Calculated properties

r2SCAN + SOC gives electrons in K2PdSe2 (Immm) (remark: The undoped crystal's own electrons and holes change the coefficient by 10 μV/K or more up to 10¹⁸ per cm³ at 900 K, and the second set's often at heavier doping and lower temperature too. Those values hang on the gap, and on giving electrons and holes the same relaxation time. r2SCAN usually makes a gap too narrow. HSE06 gives these bands a gap of 1.62 eV) a peak thermoelectric power factor per relaxation time at 300 K of 24 ×10¹⁰ W/(m K² s), a peak thermoelectric power factor per relaxation time at 600 K of 47 ×10¹⁰ W/(m K² s) and a peak thermoelectric power factor per relaxation time at 900 K of 68 ×10¹⁰ W/(m K² s). r2SCAN gives the barium silver nitride Ba₆AgN (R3̄) a calculated E<sub>gap</sub> of 0.00 eV. r2SCAN+U gives K<sub>2</sub>Fe(HPO<sub>4</sub>)(H<sub>2</sub>PO<sub>4</sub>)F<sub>2</sub> (P2<sub>1</sub>) an occupation n_3p per P atom of 1.1, an occupied P 3p band center relative to the valence band maximum of -5.22 eV, an occupation n_2p per O atom of 5.1, an occupied O 2p band center relative to the valence band maximum of -2.92 eV, an occupation n_2p per F atom of 5.7 and an occupied F 2p band center relative to the valence band maximum of -2.63 eV. r2SCAN + SOC gives holes in Pb<sub>3</sub>O<sub>4</sub> (Pbam) a peak thermoelectric power factor per relaxation time at 300 K of 3.4 ×10¹⁰ W/(m K² s), a peak thermoelectric power factor per relaxation time at 600 K of 12 ×10¹⁰ W/(m K² s) and a peak thermoelectric power factor per relaxation time at 900 K of 21 ×10¹⁰ W/(m K² s). r2SCAN gives La<sub>3</sub>SbO<sub>7</sub> (P-1) a linear pressure coefficient of E<sub>g</sub> of 38.4 meV/GPa, a calculated ∂E<sub>g</sub>/∂(ln V) of -5.43 eV and an inverse volume compressibility of 141 GPa. an optimally tuned hybrid (PBE-based) predicts that RbYZnS<sub>3</sub> (Cmcm) has an optimally tuned short-range exact-exchange fraction of 33.7 % and a ⟨r²⟩ − ⟨r⟩² of the Wannier function used for tuning of 2.30 Å². r2SCAN predicts that HoCoIn<sub>5</sub> (P4/mmm) has a bulk elastic modulus of 78 GPa. r2SCAN+rVV10 gives K<sub>3</sub>TlPo<sub>2</sub> (Ibam) an average Bader volume per K atom of 25.3 Å^3, an average Bader volume per Tl atom of 37.3 Å^3 and an average Bader volume per Po atom of 67.4 Å^3. r2SCAN predicts that Ba<sub>2</sub>Pt<sub>3</sub>AgGe<sub>4</sub> (P-4m2) has a ρλ along the worst axis of 35.2 ×10⁻¹⁶ Ω m². r2SCAN, of the electrons alone, at long wavelengths predicts that SiSe<sub>2</sub> (P2<sub>1</sub>/c) has a birefringence of 0.189 and a n of 2.235. r2SCAN predicts that LaNi4P2 (P42/mnm) has an occupation n_5d per La atom of 2.6, an occupation n_4f per La atom of 0.3, a centre of gravity of the occupied La 4f states with respect to the Fermi energy of -2.38 eV, an occupation n_3d per Ni atom of 8.9, a centre of gravity of the occupied Ni 3d states with respect to the Fermi energy of -1.96 eV and an occupation n_3p per P atom of 3.8. r2SCAN gives KBa2TlI6 (R3) an orientationally averaged effective hole mass (harmonic average) of 5.068 m0. r2SCAN predicts that Sr<sub>2</sub>RhZn<sub>2</sub> (C2/m) has an average Bader volume per Sr atom of 22.0 Å^3, an average Bader volume per Rh atom of 29.1 Å^3 and an average Bader volume per Zn atom of 27.4 Å^3. r2SCAN gives NbRuPtZn (I-4m2) (remark: metallic, and in good metals electrons carry most of the heat) a Pugh's ratio B/G of 2.85, a longitudinal wave speed c<sub>L</sub> of 5.21 km/s, a shear sound velocity of 2.55 km/s, a mean sound velocity v<sub>m</sub> of 2.86 km/s, a Debye temperature of 346 K and a minimum lattice thermal conductivity of 0.95 W/m·K. r2SCAN+U gives FeTiMoO<sub>6</sub> (P4<sub>2</sub>nm) a m<sub>h</sub>* along c of 6.0 m0. r2SCAN predicts that MnPdAu<sub>2</sub> (P4/mmm) has an absolute value of the spin moment μ<sub>S</sub> at the Mn site (SOC included) of 4.35 Bohr magnetons. PBEsol predicts that Os<sub>2</sub>Co<sub>3</sub>Ge (P-3m1) (remark: doubtful) has a total magnetic moment per atom of 0.19 μB/atom. r2SCAN+rVV10 with HSE06 band edges predicts that the PtIn<sub>2</sub> (110)/Bi<sub>2</sub>Al<sub>4</sub>O<sub>9</sub> (010) contact (remark: this method failed a lab check: a barrier's change between two metals on one substrate) has a barrier height Φ<sub>Bn</sub> of 1.01 eV and a barrier height Φ<sub>Bp</sub> of 2.85 eV. r2SCAN gives a Mg substitutional on Al paired with a Ge substitutional on Al in wurtzite AlN a metastable (-/2-) defect level above the top of the valence band of 4.23 eV. r2SCAN gives LaSnGe (Cmcm) (remark: metallic, and in good metals electrons carry most of the heat) a Pugh's ratio B/G of 3.60, a longitudinal wave speed c<sub>L</sub> of 3.40 km/s, a shear sound velocity of 1.53 km/s, a mean sound velocity v<sub>m</sub> of 1.73 km/s, a Debye temperature of 171 K and a minimum lattice thermal conductivity of 0.40 W/m·K. r2SCAN gives TaNbPt<sub>2</sub> (Cmmm) an average volume per atom of 16.1 A^3/atom. r2SCAN predicts that SrGaGe (P3m1) has a CIELAB lightness L* of 72, a CIELAB a* of -6, a CIELAB b* of 5 and a C* of 7. r2SCAN+rVV10 with HSE06 band edges gives the MoB<sub>2</sub> (01-12)/Bi<sub>2</sub>Se<sub>3</sub> (0001) contact (remark: this method failed a lab check: a barrier's change between two metals on one substrate) a barrier height Φ<sub>Bp</sub> of 0.90 eV. PBE+U predicts that Eu<sub>2</sub>AgGa<sub>7</sub> (P-4m2) has an average volume per atom of 21.4 A^3/atom. r2SCAN predicts that Zn<sub>8</sub>Se<sub>7</sub>S (F-43m) has an average phonon frequency of the Zn atoms of 147 cm⁻¹, an average phonon frequency of the Se atoms of 163 cm⁻¹ and an average phonon frequency of the S atoms of 257 cm⁻¹. HSE06 predicts that interstitial Cl (Cl<sub>i</sub>) diffusion in θ-Al<sub>2</sub>O<sub>3</sub> (q = -1) has a migration barrier along [0 1 0] of 0.46 eV. r2SCAN+U gives CaInPuCl6 (P-31c) a total magnetic moment per atom of 0.56 μB/atom. r2SCAN predicts that Cu<sub>2</sub>NiSiS<sub>4</sub> (Fmm2) has a DOS at the Fermi level of 0.19 per eV per atom. r2SCAN+rVV10 gives Rb<sub>3</sub>IBrF (C2/m) a mean net atomic charge of Rb from Bader analysis of 0.84 e, a mean net atomic charge of I from Bader analysis of -0.81 e, a mean net atomic charge of Br from Bader analysis of -0.84 e and a mean net atomic charge of F from Bader analysis of -0.89 e. PET-OMAD-S (machine-learned potential) gives Pb<sub>3</sub>ZnSSe<sub>3</sub> (Amm2) a bulk elastic modulus of 38 GPa. r2SCAN predicts that Hf<sub>2</sub>Cr<sub>4</sub>Ge<sub>3</sub>C<sub>3</sub> (C2/c) has a centre of gravity of the occupied Ge 4p states with respect to the Fermi energy of -4.03 eV, an occupation n_2p per C atom of 3.3 and a centre of gravity of the occupied C 2p states with respect to the Fermi energy of -4.52 eV. r2SCAN gives Yb2S3 (Pnma) a mean net atomic charge of Yb from Bader analysis of 1.83 e and a mean net atomic charge of S from Bader analysis of -1.22 e.